[OFR2] HfSb2 (space group No. 129): unit cell volume (Z = 2) = 142.0 Å³
[r2SCAN0] GdIr2 (space group Fd-3m): cell volume = 427.0 Å³, number of formula units Z = 8
[r2SCAN+U+rVV10] K2NaScAl2V8Si14O46 (space group P1): unit cell volume (74 atoms) = 1263 Å³
[EAM (force field)] Pt2AuCu2 (space group C2/m): conventional cell volume = 137.1 Å³, number of atoms in the cell = 10
[rev-vdW-DF2] TiSn2S3Se3 (space group P3m1): unit-cell volume (9 atoms) = 209.7 Å³
[PET-OMat-S (machine-learned potential)] MoTa5N6 (space group No. 189): cell volume = 129.8 Å³, number of formula units Z = 1, volume per atom = 10.81 Å³
[DFT (PBEsol)] Sn3SeTe2 (space group P-3m1): conventional cell volume (6 atoms) = 176.5 Å³
[DFT (r2SCAN)] Zn3GeO4 (space group P212121): cell volume (Z = 4) = 417.9 Å³, volume per atom = 13.06 Å³
[r2SCAN+U] Cr5Sr5O14 (space group No. 166): cell volume (hexagonal axes) = 905.8 Å³, number of atoms in the cell = 72
[MACE-MPA-0 (machine-learned potential)] Co3Ni2 (space group No. 166): unit cell volume (hexagonal axes, 15 atoms) = 164.2 Å³
[r2SCAN+U] Ba3Fe2ZrO9 (space group P-3m1): volume of the unit cell (Z = 1) = 197.4 Å³, volume per atom = 13.16 Å³
[PET-OMat-S (machine-learned potential)] Na3CuO2 (space group Ibam): cell volume V = 337.5 Å³, number of formula units Z = 4
[r2SCAN+D3(BJ)] Pd3Pt3Ag2 (space group P2/m): unit-cell volume = 121.8 Å³, number of atoms in the cell = 8
[DFT (PBEsol)] Pd3Ir2 (space group No. 71): unit-cell volume (10 atoms) = 142.8 Å³, volume per atom = 14.28 Å³
[r2SCANh] PbMnO3 (space group P4mm): cell volume = 59.95 Å³, number of atoms in the cell = 5, volume per atom = 11.99 Å³
[rev-vdW-DF2] SrCAs2 (space group No. 166): unit cell volume (hexagonal axes) = 408.6 Å³, number of atoms in the cell = 12, volume per atom = 34.05 Å³
[DFT (r2SCAN)] Sn2GaTi6 (space group No. 189): volume of the conventional unit cell (9 atoms) = 163.8 Å³, volume per atom = 18.20 Å³
[r2SCAN0] SiO2 (space group Ia-3d): conventional cell volume = 1027 Å³, number of formula units Z = 24, volume per atom = 14.26 Å³
[DFT (r2SCAN)] GaAs: cell volume = 182.2 Å³, number of formula units Z = 4, volume per atom = 22.78 Å³
[DFT (PBEsol)] infinite-layer SrCuO2 (space group P4/mmm): unit-cell volume (4 atoms) = 51.70 Å³, volume per atom = 12.93 Å³
[MACE-MPA-0 (machine-learned potential)] fluorite-type SnO2: unit cell volume (Z = 4) = 132.4 Å³
[BLYP] Ta2BaO6 (space group No. 162): unit cell volume = 146.7 Å³, number of formula units Z = 1
[hybrid DFT (HSE06)] AlIn2Sb3 (space group Imm2): conventional cell volume (48 atoms) = 1267 Å³, volume per atom = 26.40 Å³
[PET-OMat-S (machine-learned potential)] RuAl2 (space group Fddd): unit cell volume (24 atoms) = 338.1 Å³
[DFT (r2SCAN)] BiRh (space group No. 62): unit cell volume (8 atoms) = 168.0 Å³
[r2SCAN+U] VMg3O4 (space group No. 13): volume of the unit cell = 152.0 Å³, number of atoms in the cell = 16
[DFT (LDA)] HgMgSeTe (space group P4/mmm): unit cell volume = 95.38 Å³, number of atoms in the cell = 4, volume per atom = 23.84 Å³
[PET-OMat-S (machine-learned potential)] HfZr2N (space group R-3m): cell volume V (hexagonal axes, 12 atoms) = 216.3 Å³
[vdW-DF2] MgSn3SSe3 (space group No. 160) (remark: doubtful: the cell's symmetry or starting geometry may have kept it from a lower structure): unit cell volume (hexagonal axes, 24 atoms) = 709.2 Å³
[MS-B86bl] Pt3Ca4 (space group No. 166): cell volume (hexagonal axes, Z = 3) = 517.7 Å³, volume per atom = 24.65 Å³
[SevenNet-l3i5 (machine-learned potential)] IrCoMn (space group No. 74) (remark: not the ground state): unit-cell volume (12 atoms) = 165.1 Å³, volume per atom = 13.75 Å³
[DFT (r2SCAN)] RuCoLa2Si2 (space group No. 115): volume of the unit cell (6 atoms) = 124.4 Å³, volume per atom = 20.74 Å³